First-principles data

## Sr2CuTeO6 in I4/m
r2SCAN meta-GGA results
shear modulus: 55.0 GPa
Young's modulus: 145 GPa
Poisson ratio: 0.32
density: 6.11 g/cm³
hydrostatic bulk modulus: 129 GPa
universal anisotropy index: 0.50

## ZrSe2 in P63mc, no. 186
r²SCAN+rVV10 results
shear modulus: 19.9 GPa
Young's modulus: 49.8 GPa
Poisson ratio: 0.25
density: 5.30 g/cm³
hydrostatic bulk modulus: 27.4 GPa
universal anisotropy index: 5.6
measured: ZrSe2 (P-3m1): density 5.47 g/cm³

## NaCeS2 in R-3m, no. 166
r2SCAN meta-GGA results
shear modulus: 26.4 GPa
Young's modulus: 65.5 GPa
Poisson ratio: 0.24
density: 3.79 g/cm³
hydrostatic bulk modulus: 40.5 GPa
universal anisotropy index: 0.38

## CaBiF6 in R-3, no. 148
r2SCAN meta-GGA results
shear modulus: 9.8 GPa
Young's modulus: 19.8 GPa
Poisson ratio: 0.01
density: 4.26 g/cm³
hydrostatic bulk modulus: 2.2 GPa
universal anisotropy index: 19

## Eu5Bi3 in P63/mcm
r²SCAN+rVV10 results
shear modulus: 24.3 GPa
Young's modulus: 59.4 GPa
Poisson ratio: 0.22
density: 8.34 g/cm³
hydrostatic bulk modulus: 34.0 GPa
universal anisotropy index: 0.20

## fingerite (Cu11V6O26)
r²SCAN+U results
shear modulus: 43 GPa
Young's modulus: 110 GPa

## NiAuBi3 in P21/m, no. 11
r2SCAN meta-GGA results
shear modulus: 16 GPa
Young's modulus: 43 GPa

## LiMn(PO4)(OH) in P-1
r2SCAN meta-GGA results
shear modulus: 57 GPa
Young's modulus: 143 GPa